First-principles data

Crystal & Symmetry & System & Theory & Remark & Result \\
\hline
hexagonal In3IrMg3 & P63/mmc & - & r²SCAN & - & ε_2 at 0.5 eV excluding the intraband (Drude) term 61; ε_2 at 0.75 eV excluding the intraband (Drude) term 49; ε_2 at 1 eV excluding the intraband (Drude) term 41; ε_2 at 1.25 eV excluding the intraband (Drude) term 37; ε_2 at 1.5 eV excluding the intraband (Drude) term 32; ε_2 at 2 eV excluding the intraband (Drude) term 25 \\
cubic Cu4Se3 & Fd-3m & - & r²SCAN & - & density of states at the Fermi energy 0.21 per eV per atom \\
CuIn & P4/mmm & - & GGA-PBEsol & - & N(E) within ~0.4 eV of E_F 0.343 states/eV per atom \\
triclinic CuSeO3 & P-1 & constrained to the AgSeO3 lattice & r2SCAN+D3(BJ) & doubtful: it relaxed to a cell whose proportions differ from the given one's by over 8% & min. optical phonon freq. at Γ (imag. as negative) 74.28 cm-1 \\
monoclinic FeP5O15 & P21/m & - & r2SCAN+U+rVV10 & - & elastic stiffness C46 -0.3 GPa \\
orthorhombic GaCaTlO4 & Cmcm & - & r2SCAN shifted to the HSE06 gap & - & theoretical onset energy in excess of the band gap E_g 0.12 eV; direct absorption onset at α = 10 μm⁻¹ 3.34 eV; optical absorption coefficient for vertical transitions at a wavelength of 589 nm 0.00 per μm; ideal solar conversion efficiency of a 0.5 micron thick PV cell without phonon-assisted absorption 14.8 % \\
high-pressure orthorhombic FeP4 & - & hole transport & r2SCAN+SOC & The undoped crystal's own electrons and holes change the coefficient by 10 μV/K or more up to 10¹⁸ per cm³ at 900 K, and the second set's often at heavier doping and lower temperature too. Those values hang on the gap, and on giving electrons and holes the same relaxation time. r2SCAN usually makes a gap too narrow. HSE06 gives these bands a gap of 1.81 eV & thermoelectric power at 900 K and a carrier density of 1e+18 cm⁻³ 493 uV/K; thermoelectric power at 900 K and a carrier density of 1e+19 cm⁻³ 535 uV/K; thermoelectric power at 900 K and a carrier density of 1e+20 cm⁻³ 342 uV/K; thermoelectric power at 900 K and a carrier density of 1e+21 cm⁻³ 161 uV/K \\
half-Heusler YPdBi & F-43m & Te on Bi's site, in the growth that favours it most & r2SCAN with HSE06 band edges & - & defect formation energy of the +1 charge state for E_F at the valence band edge 0.46 eV; defect formation energy of the 0 charge state for E_F at the valence band edge 0.75 eV \\